Within DFT (LDA), B1 yttrium nitride (-1.6% biaxial strain in the (110) plane) is found to have a lowest optical phonon at the zone centre (negative if imaginary) of 171.5 cm⁻¹. A complex of magnesium at the boron position and carbon at the nitrogen position in h-boron nitride was studied in hybrid DFT (HSE06) (remark: C_N–Mg_B(-1) has rearranged away from the named sites; C_N–Mg_B(-2) has rearranged away from the named sites), where its transition level above valence band (-1/-2) equals 2.67 eV and its transition level below conduction band (-1/-2) equals 2.88 eV. monoclinic InAu6Hf in C2/m, No. 12 was studied in DFT (r2SCAN), where its absorption of a small sphere in water (400 to 700 nm) equals 14 μm²/μm³ and its absorption of a small sphere in water (700 to 1350 nm) equals 2.8 μm²/μm³. Magnesium at the thulium position in monoclinic InTm2Na3Se6 in C2/m, No. 12 was studied in r2SCAN+rVV10 with HSE06 band edges (remark: further charges may be stable; 4f levels left out), where its transition level above valence band (0/-1) equals 0.36 eV and its transition level below conduction band (0/-1) equals 1.84 eV.